compound	symmetry	system	functional	result
Nb2Pd8As	Immm	-	r2SCAN	Nb 4d projected DOS at the Fermi level (states/eV per Nb atom) 1.11; Pd 4d projected DOS at the Fermi level (states/eV per Pd atom) 0.20; As 4s projected DOS at the Fermi level (states/eV per As atom) 0.033; As 4p projected DOS at the Fermi level (states/eV per As atom) 0.31
Ge3Si3C2	Pmm2	-1.2% uniaxial strain along [001]	PBEsol	V/N 15.7 Å3/atom
V2W2C3	C2/m	fixed V2Cr2C3 cell	mBEEF	D(E) averaged from about 0.2 eV below to about 0.2 eV above EF 0.499 states/eV per atom
La7PtCl12	R-3	-	r2SCAN+rVV10	nearest-neighbour La–Cl distance 2.86 angstrom; nearest-neighbour La–Pt distance 2.86 angstrom
CaGeTe2	Imma	-	HSE06	volumetric mass density 5.132 g/cc; mean nearest-neighbour distance 3.060 angstrom; a 8.744 angstrom; b-axis length 12.39 angstrom; c-axis lattice parameter 8.788 angstrom
krieselite (Al2GeO4F2)	-	-	r2SCAN	electric field gradient Vzz at Al -1.03 ×10²¹ V/m²; (Vxx − Vyy)/Vzz at the Al site 0.08; modulus of the aluminum nuclear quadrupole coupling e²Qq/h 3.65 MHz; Al NQR frequency ν_NQR (highest line) 1.09 MHz; electric field gradient Vzz at Ge -1.96 ×10²¹ V/m²; (Vxx − Vyy)/Vzz at the Ge site 0.33
Hf2Zr3N4	P-3m1	(0001) biaxial strain, ε = +1.5%	PBEsol	E(ε) − E(0) 7.145 meV/atom; mean in-plane stress (negative in compression) 5.908 GPa
Co3VSe2S2	Cmm2	-	r2SCAN	electron effective mass m* 3.00 m0
Rb2PbCe2S6	C2/m	-	r2SCAN+rVV10	electric field gradient Vzz at Ce 6.04 ×10²¹ V/m²; (Vxx − Vyy)/Vzz at the Ce site 0.14
Sr4Nb2O9	P6_3/m	chlorine dopant on an oxygen site (Cl_{O}), on the 12i (0.08, 0.35, 0.6) site	HSE06	ε(+1/0) − Ev 3.85 eV; Ec − ε(+1/0) 1.56 eV; ε(0/−1) − Ev 4.32 eV; Ec − ε(0/−1) 1.10 eV
Sr5In2N4	Cmce	-	r2SCAN	K0 58 GPa
NaIrF5	C2/c	-	r2SCAN	volumetric mass density 5.01 g/cc; energy above the lowest-energy combination of other phases 6 meV/atom; cohesive energy per atom 3.89 eV per atom